Calculated properties

r2SCAN gives RbPu(SO4)2 (P2/c, No. 13) a volume of the unit cell of 371.8 Å³ and a number of formula units Z of 2.